First-principles data

When GdY15O24 (C2) is calculated with DFT-r2SCAN, the root mean square displacement (RMSD) of O along the crystallographic a axis at 298 K is 0.075 angstrom, the RMS atomic displacement (O, b axis, 298 K) is 0.075 angstrom and the O c-axis RMS displacement at 298 K is 0.075 angstrom.
When Ga2Se2S (Cc) is calculated with DFT-r2SCAN, the root mean square displacement (RMSD) of S along the crystallographic a axis at 298 K is 0.101 angstrom, the RMS atomic displacement (S, b axis, 298 K) is 0.116 angstrom and the S c-axis RMS displacement at 298 K is 0.096 angstrom.
When Mg30MnFeO32 (No. 47) is calculated with r2SCAN+U, the root mean square displacement (RMSD) of Fe along the crystallographic a axis at 298 K is 0.063 angstrom, the RMS atomic displacement (Fe, b axis, 298 K) is 0.059 angstrom, the Fe c-axis RMS displacement at 298 K is 0.059 angstrom, the root mean square displacement (RMSD) of O along the crystallographic a axis at 298 K is 0.063 angstrom, the RMS atomic displacement (O, b axis, 298 K) is 0.063 angstrom and the O c-axis RMS displacement at 298 K is 0.063 angstrom.
We ran DFT-r2SCAN on InIrSe3 (No. 12) and found that its root mean square displacement (RMSD) of Se along the crystallographic a axis at 298 K is 0.084 angstrom, its RMS atomic displacement (Se, b axis, 298 K) is 0.087 angstrom and its Se c-axis RMS displacement at 298 K is 0.091 angstrom.
We ran DFT-r2SCAN on CdAl4O7 (C2/c) and found that its root mean square displacement (RMSD) of O along the crystallographic a axis at 298 K is 0.090 angstrom, its RMS atomic displacement (O, b axis, 298 K) is 0.083 angstrom and its O c-axis RMS displacement at 298 K is 0.085 angstrom.
We ran DFT-r2SCAN on La2Fe2O3S2 (I4/mmm) and found that its S c-axis RMS displacement at 298 K is 0.085 angstrom and its rms vibrational amplitude of sulfur in a direction perpendicular to c at 298 K is 0.097 angstrom.
We ran r2SCAN+rVV10 on K2SnAs2S6 (No. 147) and found that its S c-axis RMS displacement at 298 K is 0.137 angstrom and its rms vibrational amplitude of sulfur in a direction perpendicular to c at 298 K is 0.138 angstrom.
We ran r2SCAN+U on Li2MnSiO4 (Pmn21) and found that its root mean square displacement (RMSD) of Li along the crystallographic a axis at 298 K is 0.102 angstrom, its RMS atomic displacement (Li, b axis, 298 K) is 0.099 angstrom, its Li c-axis RMS displacement at 298 K is 0.105 angstrom, its root mean square displacement (RMSD) of Mn along the crystallographic a axis at 298 K is 0.077 angstrom, its RMS atomic displacement (Mn, b axis, 298 K) is 0.094 angstrom and its Mn c-axis RMS displacement at 298 K is 0.092 angstrom.
When CuGeAsSe (No. 160) is calculated with DFT-r2SCAN, the Se c-axis RMS displacement at 298 K is 0.092 angstrom and the rms vibrational amplitude of selenium in a direction perpendicular to c at 298 K is 0.102 angstrom.
We ran DFT-r2SCAN on AgCuIn2S4 (No. 121) and found that its S c-axis RMS displacement at 298 K is 0.108 angstrom and its rms vibrational amplitude of sulfur in a direction perpendicular to c at 298 K is 0.113 angstrom.
We ran r2SCAN+rVV10 on CdZnTe2 (No. 115) and found that its Cd c-axis RMS displacement at 298 K is 0.137 angstrom, its rms vibrational amplitude of cadmium in a direction perpendicular to c at 298 K is 0.143 angstrom, its Zn c-axis RMS displacement at 298 K is 0.136 angstrom, its rms vibrational amplitude of zinc in a direction perpendicular to c at 298 K is 0.134 angstrom, its Te c-axis RMS displacement at 298 K is 0.117 angstrom and its rms vibrational amplitude of tellurium in a direction perpendicular to c at 298 K is 0.118 angstrom.
When Li6UO6 (No. 166) is calculated with DFT-r2SCAN, the Li c-axis RMS displacement at 298 K is 0.098 angstrom, the rms vibrational amplitude of lithium in a direction perpendicular to c at 298 K is 0.118 angstrom, the U c-axis RMS displacement at 298 K is 0.064 angstrom, the rms vibrational amplitude of uranium in a direction perpendicular to c at 298 K is 0.064 angstrom, the O c-axis RMS displacement at 298 K is 0.085 angstrom and the rms vibrational amplitude of oxygen in a direction perpendicular to c at 298 K is 0.091 angstrom.